With r2SCAN, we obtain for SrTiTeO6 (P312) (temp. 600 K) a force from third-order IFCs as % of that from second-order IFCs at classical thermal displacements of 20, a percentage contribution of four-phonon processes to the scattering of heat-carrying phonons of 10 and a percent of lattice heat conduction due to interband phonon tunneling of 12.
With r2SCAN + spin-orbit coupling, we obtain for p-type conduction in Ag2HgSiTe4 (I-42m) (remark: The undoped crystal's own electrons and holes change the coefficient by 10 μV/K or more up to 10¹⁸ per cm³ at 300 K, up to 10¹⁹ at 600 K and up to 10²⁰ at 900 K, and the second set's often at heavier doping and lower temperature too. Those values, of which some even have their sign reversed, hang on the gap, and on giving electrons and holes the same relaxation time. r2SCAN usually makes a gap too narrow. HSE06 gives these bands a gap of 0.48 eV) a thermopower at 900 K for a doping level of 1e+18 cm⁻³ of -113 uV/K, a thermopower at 900 K for a doping level of 1e+19 cm⁻³ of -38 uV/K, a thermopower at 900 K for a doping level of 1e+20 cm⁻³ of 219 uV/K and a thermopower at 900 K for a doping level of 1e+21 cm⁻³ of 118 uV/K.
With r2SCAN+U+rVV10, we obtain for CuV(PO4)2 (P-1) a shear modulus of 56 GPa and an E of 139 GPa.
Calculations on MnAsO4 (Pnc2) with r2SCAN+U yield an electron effective mass mn* (density of states) of 6.8 m_0, a Nc at 300 K of 4.5e+20 per cm³, an energy offset of the next same-spin conduction band of 0.94 eV, a mh* of 6.2 m_0, a hole DOS effective mass of 4.4 m_0 and a NV (300 K) of 2.3e+20 per cm³.
Calculations on Fr6Co2O5 (Cm) with HSE06 yield a magnitude of the largest Co magnetic moment within atomic spheres of 2.40 μB and a magnitude of the largest O magnetic moment within atomic spheres of 0.15 μB.
Calculations on GaB2 (P6/mmm) with r2SCAN yield a lattice constant a of 3.054 Å, a unit-cell parameter c of 3.474 Å, a density of 5.405 g/cm³, an average nearest-neighbor distance ⟨dNN⟩ of 2.001 Å and a mean Ga–neighbor distance (12 nearest neighbors) of 2.475 Å.
Calculations on InSI (Pmmn) with r2SCAN+rVV10 yield a first-neighbor distance r(In–S) of 2.62 Å and a first-neighbor distance r(In–I) of 2.90 Å.
Calculations on C12H18MoS6 (P-1) with r2SCAN+rVV10 yield an electron effective mass mn* (density of states) of 4.3 m_0, a Nc at 300 K of 2.2e+20 per cm³, an energy of the next conduction band above the lowest one of 0.00 eV, a mh* of 18 m_0, a hole DOS effective mass of 11 m_0 and a NV (300 K) of 8.8e+20 per cm³.
Calculations on NbTi in contact with ZrO2 with r2SCAN (remark: a learned potential made the glass; this method failed a lab check: effective work function on HfO₂) yield an effective work function of the metal on the dielectric of 3.877 eV.
Calculations on CrAg5P (P4/mmm) with MACE-MPA-0 (machine-learned potential) (remark: not the ground state) yield a bulk modulus of 76 GPa.
Calculations on TiNbCo2 (P4/mmm) with r2SCAN yield an average imaginary part of the interband relative permittivity (800–2500 nm) of 27.
Calculations on Ba6Zn5In (Cmmm) with r2SCAN yield an average Bader volume of Ba of 31.4 Å^3, an average Bader volume of Zn of 36.9 Å^3 and an average Bader volume of In of 44.6 Å^3.